Computed values

CaTaIr2 (P4/mmm) was studied in DFT-r2SCAN, where its cell volume V (Z = 1) equals 73.28 Å³.